DFT results

At the r2SCAN+rVV10, harmonic level, Ga2SnTe (I-42d, tetragonal) shows an RMS displacement of Te along one axis at 298 K (r2SCAN+rVV10) of 0.1082 Å.